We ran PET-MAD-S 1.6 (machine-learned potential) on Zr4CN3 in R-3m and found that its unit cell volume (hexagonal axes) is 297.4 Å³, its number of atoms in the cell is 24 and its volume per atom is 12.39 Å³.

We ran PET-OMat-S (machine-learned potential) on monoclinic InGa2AlAs4 in No. 5 and found that its unit cell volume is 401.4 Å³, its number of atoms in the cell is 16 and its volume per atom is 25.08 Å³.